First-principles data

According to r2SCAN with HSE06 band edges, the F_O defect in melilite-type ZnBa2Ge2O7 (8f (0.08, 0.18, 0.81)) has a zero-phonon energy for hole capture at a centre of charge -1 of 3.10 eV, a reorganization energy for hole capture by the q = -1 defect of 1.25 eV, an average vibrational quantum for hole capture by a center of charge -1 of 47 meV, a lower bound on the HR factor for hole capture at charge -1 of 26.7, a ΔEb (classical, nonradiative hole capture, q = -1) of 0.68 eV and a PL peak position for radiative hole capture by the -1 charge state of 1.85 eV. According to r²SCAN, the N_As–Te_As pair in GaAs has a binding energy for N_As⁰ + Te_As⁺ ⇌ (N_As-Te_As)⁺ (positive means attraction) of 0.07 eV. According to r2SCAN+rVV10, LiCl(001) (rock salt structure) covered by Co(0001) (remark: this method failed a lab check: a work of adhesion's change between two substrates) has a work of separation (WoS) of 0.440 J/m^2, a Wad (capped at 2γ_metal) of 0.441 J/m^2 and an equilibrium wetting angle θeq of 146 degrees. At the r²SCAN level, the Cu_i defect in NbZn4Li3S8 (P-4) (remark: with one Li atom pushed out of its site, may include the filling of a band) shows a binding energy Eb of one inserted Cu atom of -0.32 eV. According to r2SCAN+rVV10, GeSi2 (C2221) has a mass density of 3.17 g/cm³, a decomposition energy (negative if stable) of 82 meV per atom and an atomisation energy per atom of 4.48 eV/atom. According to r2SCAN+D3(BJ), W2ZrS6 (C2/m) (remark: without LO-TO splitting) has a highest Γ-point phonon frequency of 431 cm⁻¹. At the r²SCAN level, RuCoCrGe (F-43m) shows a shear modulus G of 70.9 GPa, a modulus of elasticity of 193 GPa, a lateral contraction ratio ν of 0.36, a mass density of 9.43 g/cm³, a K of 225 GPa and a universal elastic anisotropy index of 3.5. At the r2SCAN + spin-orbit coupling level, p-type conduction in TlK (P63/mmc) (remark: The undoped crystal's own electrons and holes change the coefficient by 10 μV/K or more up to 10²⁰ per cm³ at 300 K, up to 10²⁰ at 600 K and up to 10²⁰ at 900 K, and the second set's often at heavier doping and lower temperature too. Those values, of which some even have their sign reversed, hang on the overlap, and on giving electrons and holes the same relaxation time. r2SCAN can close a real gap) shows a max. power factor/τ (Seebeck magnitude ≥ 100 μV/K, T = 600 K) of 25 ×10¹⁰ W/(m K² s). According to GFN1-xTB (tight binding), Al4Ga4P5As3 (Pmm2) has a G_VRH of 32.17 GPa, a polycrystalline Young's modulus (Hill) of 81.40 GPa, a Poisson's ratio from the Hill-averaged bulk and shear moduli of 0.265, a theoretical Vickers hardness (Hv, empirical model) of 4.858 GPa, a longitudinal acoustic velocity (polycrystalline average) of 5.292 km/s and a shear sound speed (polycrystalline) of 2.992 km/s. According to r²SCAN, Pb7Gd3 (Cmmm) has an average DOS within approximately ±0.2 eV of the Fermi level of 0.437 states/eV per atom, a spin polarisation in the vicinity of the Fermi level of -3.41 % and a maximum local spin moment of 7.192 Bohr magnetons. At the PET-OMat-S (machine-learned potential) level, ZrTiAs2 (R-3m) shows a lowest q = 0 optical phonon frequency ν_opt (minus sign if imaginary) of 79.39 cm⁻¹. At the r²SCAN level, WTa5 (Cmmm) shows a single-crystal elastic constant C44 of 73.8 GPa, a single-crystal elastic constant C55 of 65.5 GPa and a single-crystal elastic constant C66 of 70.9 GPa. According to r²SCAN, AlV6Ge (Pm-3) (remark: the magnetic order is undecided) has a maximum on-site magnetic moment of 0.29 Bohr magnetons, a magnetic polarization J of 0.26 T, an absolute spin polarisation at the Fermi level of 25 % and an energy advantage of parallel spin alignment over the best alternative arrangement of 0.0 meV per magnetic atom. According to r²SCAN, Ni4MnV (C2/m) has a magnetic moment on the vanadium atom of -1.32 Bohr magnetons and a magnetic moment on the manganese atom of 3.22 Bohr magnetons. At the r²SCAN level, Zn2Cu3Sr3 (Cmcm) shows a worst-axis ρ0λ of 37.6 ×10⁻¹⁶ Ω m². According to r2SCAN+U, KCrPO4F (Pna21) has a me* of 5.30 m_e.